Computed values

La2CoAl4Ge2 (I4/mmm) / DFT-r2SCAN / net magnetic moment 0.1 μB per atom
half-Heusler LiZnAs (F-43m) / DFT-r2SCAN / energy above hull 0.0 meV/atom / cohesive energy 2.60 eV/atom / density 4.75 g/cm³ [measured: density = 4.58 g/cm³ (zincblende)]
Zn$_3$Al$_2$S$_5$Se (R3), +3% biaxial strain in the (0001) plane, other dimensions held / DFT-r2SCAN / median energy of the optical transitions 6.757 eV / energy relative to the unstrained cell 12.80 meV/atom / mean in-plane stress, positive in tension 3.198 GPa
NaLiTeSe$_3$ (P2$_1$/m) / r²SCAN with spin–orbit coupling / valence spin splitting 0.00 meV / valence spin splitting coefficient α 0.00 eV Å / conduction spin splitting 0.00 meV / conduction spin splitting coefficient α 0.00 eV Å
zinc-blende boron monoarsenide, Au interstitial migration, q=+1 / CCSD(T) embedded in RPA+ (remark: The region's orbitals weren't clearly set apart from the rest in both structures, so the two regions may not be alike; this method missed its lab check) / migration barrier (in all three dimensions) 0.64 eV
YNi$_4$Al (Cmmm) / DFT-r2SCAN / field gradient Vzz (Y) 7.98 ×10²¹ V/m² / field gradient's asymmetry (Y) 0.11 / field gradient Vzz (Al) 2.71 ×10²¹ V/m² / field gradient's asymmetry (Al) 0.76 / quadrupole coupling size (Al) 9.61 MHz / highest NQR line (Al) 2.64 MHz
chalcopyrite GaAlAs2 (I-42d), self-trapped hole / DFT-r2SCAN (remark: no self-trapped carrier was found) / trapping energy 0.00 eV
Al$_2$TiS$_4$ (Cmcm) / r²SCAN+rVV10 / volume 18 Å³ per atom
NaGeSbTe3 (P3m1) / r²SCAN+rVV10 / net magnetic moment 0.0 μB per atom
ordered Cd$_{0.5}$Zn$_{0.5}$Se (P$\bar{4}$m2), +2% biaxial strain in the (001) plane, other dimensions held / DFT-PBEsol (remark: doubtful) / static dielectric constant 13
Fe$_5$Ni$_3$ (R32) / DFT-PBEsol / formation energy 0.1 eV per atom
ZrBi on 6H-SiC(000-1) / r²SCAN with HSE06 band edges (remark: this method failed its lab check) / electron barrier 1.28 eV / hole barrier 1.63 eV